r²SCANh run on Sn3GeTe4 [R3m] finished: unit-cell volume (hexagonal axes) = 769.9 Å³, number of formula units Z = 3